TaB in Cmcm by r2SCAN with spin–orbit coupling (remark: The undoped crystal's own electrons and holes change the coefficient by 10 μV/K or more up to 10²¹ per cm³ at 300 K, up to 10²¹ at 600 K and up to 10²¹ at 900 K, and the second set's often at heavier doping and lower temperature too. Those values, of which some even have their sign reversed, hang on the overlap, and on giving electrons and holes the same relaxation time. r2SCAN can close a real gap. HSE06 gives these bands no gap) -> σ/τ at zero doping and T = 300 K 420 ×10¹⁸ per Ω m s, σ/τ at zero doping and T = 600 K 420 ×10¹⁸ per Ω m s, σ/τ at zero doping and T = 900 K 420 ×10¹⁸ per Ω m s
NbNi2Al in P4/mmm, keeping the NbPd2Al lattice by rSCAN -> D(E) averaged from about 0.2 eV below to about 0.2 eV above EF 0.842 states/eV per atom, Fermi velocity averaged over the Fermi surface 3.759 10⁵ m/s